Sr3H12B2 (C2/c, monoclinic) / r2SCAN meta-GGA / volume of the conventional unit cell 744.6 Å³ / number of atoms in the cell 68 / volume per atom 10.95 Å³
VAl (Cmmm) / DFT (PBEsol) / volume of the conventional unit cell 55.41 Å³ / number of atoms in the cell 4